According to DFT-r2SCAN, NaKH2 [R3m] (remark: without LO-TO splitting) has a highest zone-center phonon frequency of 909 cm⁻¹.